When P41212 TeO2(100) on Fm-3m Ni(100) is calculated with r2SCAN+rVV10 (remark: this method missed its lab check), the bulk static εr of the film material along the surface normal is 21.1 and the bulk high-frequency dielectric constant of the film material along the film normal is 5.02.